{"formula": "(1 0 0) Li5CuO4 surface", "sg": "No. 2", "case": "9.9 Å film", "xc": "DFT (r2SCAN)", "surface energy [J/m2]": 0.7}
{"formula": "(0 1 0) Ag3SnTe3 surface", "sg": "No. 14", "xc": "DFT (r2SCAN)", "surface energy [J/m2]": 0.1}
{"formula": "(1 0 0) double perovskite Ba2CaMoO6 surface", "xc": "DFT (r2SCAN)", "surface energy [J/m2]": 1.0}
{"formula": "(3 1 1) CoAl2 surface", "sg": "No. 227", "case": "no spin", "xc": "DFT (r2SCAN)", "surface energy [J/m2]": 2.0}
{"formula": "(1 1 0) GaP2O6F surface", "sg": "No. 15", "case": "O termination above PO", "xc": "DFT (r2SCAN)", "surface energy [J/m2]": 0.6}
{"formula": "(1 1 0) BSi2As surface", "sg": "No. 122", "case": "5.4 Å film", "xc": "LAK", "remark": "doubtful: it includes the strain energy of another functional's geometry", "surface energy [J/m2]": 1.6}
{"formula": "(10-11) YMo6Se8 surface", "sg": "No. 148", "case": "half a layer of Y termination above Se", "xc": "DFT (r2SCAN)", "surface energy [J/m2]": 0.4}
{"formula": "(0 5 1) BeGaAl2GeN5 surface", "sg": "No. 20", "xc": "DFT (r2SCAN)", "surface energy [J/m2]": 2.4}
{"formula": "Sc3NiAl3Si2", "sg": "P-62m", "case": "(10-10) surface, 22.7 Å film", "xc": "HISS", "remark": "doubtful: it includes the strain energy of another functional's geometry", "surface energy [J/m2]": 1.4}
{"formula": "(1 1 1) Y4Pt3Ga surface", "sg": "No. 25", "xc": "DFT (r2SCAN)", "surface energy [J/m2]": 1.1}
{"formula": "(0 0 1) Y3U2Ru4 surface", "sg": "No. 139", "xc": "DFT (r2SCAN)", "surface energy [J/m2]": 1.3}
{"formula": "(1 1 0) HfTi surface", "sg": "No. 221", "xc": "DFT (PBEsol)", "surface energy [J/m2]": 1.9}
{"formula": "(01-12) Zr3NbC4 surface", "sg": "No. 166", "case": "half a layer of C termination above half a layer of Zr, half a layer of C and ZrNb", "xc": "DFT (r2SCAN)", "surface energy [J/m2]": 2.9}
{"formula": "(10-11) HgAs2O6 surface", "sg": "No. 162", "xc": "DFT (r2SCAN)", "surface energy [J/m2]": 0.8}
{"formula": "(0 2 1) Tl4SeI2 surface", "sg": "No. 55", "xc": "r²SCAN+rVV10", "surface energy [J/m2]": 0.2}
{"formula": "(1 1 2) Ba3PbMgUO9 surface", "sg": "No. 129", "xc": "DFT (r2SCAN)", "remark": "may be polar", "surface energy [J/m2]": 1.0}